Simulation summary

## Al2Ni (I4/mcm, no. 140)
SevenNet-0 (machine-learned potential) results
cell volume V (Z = 4): 173.7 Å³